Simulation summary

Formula  Space group  System  Functional  Result
SiC2N4  Pn-3m  +2% biaxial strain in the (001) plane  DFT-PBEsol  energy relative to the unstrained cell -0.185 meV/atom; mean in-plane stress, positive in tension -0.152 GPa
Bi₂Si₃O₉  P6₃/m, #176  (10-10) biaxial strain, ε = -0.75%  SevenNet-l3i5 (machine-learned potential)  energy relative to the unstrained cell 0.562 meV/atom; mean in-plane stress, positive in tension -0.847 GPa
1T-SnSSe  -  uniaxial [11-20] strain of +3%, laterally clamped  r2SCAN+D3(BJ)  energy relative to the unstrained cell 7.632 meV/atom; uniaxial stress, positive in tension 3.248 GPa
φ-AgIn₂  -  (110) biaxial strain, ε = -4.5%  PET-OMAD-S (machine-learned potential)  energy relative to the unstrained cell 27.19 meV/atom; mean in-plane stress, positive in tension -4.962 GPa